First-principles data

- ordered Co3Al2.5Ga1.5 (Pm): r2SCAN unit-cell volume (14 atoms) 177.2 Å³